PBEsol+DMFT run on Sc3NiZn2 in P4/mmm, tetragonal finished: Sommerfeld parameter γ = 11.202 mJ/(mol K²)
PBEsol+DMFT run on TaV3CN3 in P4mm, tetragonal finished: Sommerfeld parameter γ = 30.528 mJ/(mol K²)
PBEsol+DMFT run on HfPd2Al in P4/mmm, tetragonal finished: Sommerfeld parameter γ = 6.416 mJ/(mol K²)
PBEsol+DMFT run on HfTiNS in P-3m1, trigonal finished: Sommerfeld parameter γ = 4.124 mJ/(mol K²)
PBEsol+DMFT run on Co2NiCu3Sn2 in Pm finished: Sommerfeld parameter γ = 29.640 mJ/(mol K²)
PBEsol+DMFT run on Ni2AuCd in P4/mmm, tetragonal finished: Sommerfeld parameter γ = 13.720 mJ/(mol K²)
PBEsol+DMFT run on Fe4Al3Si in P4/mmm, (110) surface, 6.0 Å film finished: Sommerfeld parameter γ = 75.824 mJ/(mol K²)
PBEsol+DMFT run on karelianite (V2O3) finished: Sommerfeld parameter γ = 80.10 mJ/(mol K²)
PBEsol+DMFT run on IrNiPd4 in Amm2, orthorhombic, -0.75% biaxial strain in the (001) plane finished: Sommerfeld parameter γ = 21.288 mJ/(mol K²)
PBEsol+DMFT run on IrNi5 in P-62m, hexagonal, +1.5% biaxial strain in the (0001) plane, other dimensions held finished: Sommerfeld parameter γ = 56.406 mJ/(mol K²)
PBEsol+DMFT run on ScNi4Zn in F-43m, cubic finished: Sommerfeld parameter γ = 12.426 mJ/(mol K²)
PBEsol+DMFT run on MoSe2 in P-3m1, trigonal finished: Sommerfeld parameter γ = 2.223 mJ/(mol K²)
PBEsol+DMFT run on Hf2Co4AgAu in I4/mmm, tetragonal finished: Sommerfeld parameter γ = 54.952 mJ/(mol K²)
PBEsol+DMFT run on TiPt5 in Cmmm, orthorhombic, (100) surface, 3.9 Å film finished: Sommerfeld parameter γ = 9.696 mJ/(mol K²)
PBEsol+DMFT run on Ni4CuAg2 in Cmcm, orthorhombic finished: Sommerfeld parameter γ = 84.28 mJ/(mol K²)
PBEsol+DMFT run on NbNi4Co in F-43m, cubic finished: Sommerfeld parameter γ = 132.30 mJ/(mol K²)